Calculated properties

1. Pd6PtCu5 (space group P2/m): r²SCAN energy above the convex hull 20 meV atom⁻¹, cohesive energy Ec 4.24 eV atom⁻¹, DOS at EF 0.66 per eV per atom, γ_band 18.6 mJ/(mol K²), D_calc 11.69 g/cm^3, formation enthalpy with spin-orbit coupling -0.096 eV atom⁻¹
2. Tl2AgNp2Se6 (space group P-1): r2SCAN+rVV10 energy above the convex hull 94 meV atom⁻¹, cohesive energy Ec 4.05 eV atom⁻¹, DOS at EF 0.62 per eV per atom, γ_band 16.1 mJ/(mol K²), D_calc 7.40 g/cm^3, formation enthalpy with spin-orbit coupling -0.934 eV atom⁻¹